NaLiGeF6 (P312); PBE0; conventional cell volume (9 atoms): 110.2 Å³
LaRhSn3 (P2/m); DFT-r2SCAN; unit cell volume: 256.8 Å³; number of atoms in the cell: 10